Calculated properties

We ran r2SCAN on HfTi4Ru5 (space group P4/mmm) and found that its permittivity at 633 nm (ε1) is 23 and its permittivity at 633 nm (ε2) is 36.
We ran r2SCAN on iridium monoboride (IrB) (space group P4/nmm, no. 129) and found that its permittivity at 633 nm (ε1) is -5.3 and its permittivity at 633 nm (ε2) is 24.
We ran r2SCAN on B<sub>2</sub>IrNi<sub>3</sub> (space group C2/m, no. 12) and found that its permittivity at 633 nm (ε1) is -3.2 and its permittivity at 633 nm (ε2) is 18.
We ran r2SCAN on YMg14Si (space group Amm2) and found that its permittivity at 633 nm (ε1) is -24 and its permittivity at 633 nm (ε2) is 18.
We ran r2SCAN on Ca<sub>6</sub>GaIn<sub>5</sub> (space group Cmmm, no. 65) and found that its permittivity at 633 nm (ε1) is -11 and its permittivity at 633 nm (ε2) is 11.
We ran r2SCAN on Al<sub>4</sub>Sr<sub>5</sub> (space group C2/m, no. 12) and found that its permittivity at 633 nm (ε1) is -4.4 and its permittivity at 633 nm (ε2) is 14.
We ran r2SCAN on InTa4S8 (space group P63/mmc) and found that its permittivity at 633 nm (ε1) is 7.4 and its permittivity at 633 nm (ε2) is 0.67.
When BaMgAu4Ga2 (space group R-3m) is calculated with r2SCAN, the permittivity at 633 nm (ε1) is -6.3 and the permittivity at 633 nm (ε2) is 15.